First-principles data

Crystal; Symmetry; Theory; Result
sodium bismuth sulfide (NaBiS2); P4/mmm; r2SCAN+D3(BJ); "cell volume 89.45 Å³; number of atoms in the cell 4"
AlYCO; R-3m; DFT-HSE06; "cell volume (hexagonal axes) 318.5 Å³; number of atoms in the cell 24; volume per atom 13.27 Å³"